Simulation summary

Task: estimate the WC result for a 2D sheet of WMoS3Se (remark: doubtful).
Answer: hole mass (harmonic mean over directions) 0.483 m_e

Q: What does DFT-HSE06 give for monoclinic CsTlIn2Cl4 (space group P2/m) (in the RbTlIn2Cl4 lattice) (remark: doubtful)?
A: The hole mass (harmonic mean over directions) is 1.184 m_e.

Q: What does r2SCAN+rVV10 give for triclinic C6H10N4O (space group P-1) (remark: doubtful)?
A: The hole mass (harmonic mean over directions) is 5.241 m_e.

Q: What does MGGAC give for a sheet of SnZrBr6 (space group C2/m) (2 layers) (remark: doubtful)?
A: The hole mass (harmonic mean over directions) is 0.311 m_e.

Q: What does DFT-PBEsol give for orthorhombic CaSnSb2O8 (space group Cmmm)?
A: The hole mass (harmonic mean over directions) is 1.610 m_e.

Task: estimate the r2SCAN+rVV10 result for C14H8Se2 (space group Pbca) (at 1 GPa).
Answer: hole mass (harmonic mean over directions) 1.240 m_e

Q: What does DFT-PBEsol give for α-Si3N4 (space group P31c)?
A: The hole mass (harmonic mean over directions) is 1.350 m_e.

Task: estimate the DFT-PBEsol result for monoclinic LiCdGaTe3 (space group Cm).
Answer: hole mass (harmonic mean over directions) 0.289 m_e, shear modulus (Hill average) 12.39 GPa, Young's modulus (Hill average) 32.86 GPa, Poisson's ratio (Hill average) 0.326 and longitudinal speed of sound in a polycrystal 3.056 km/s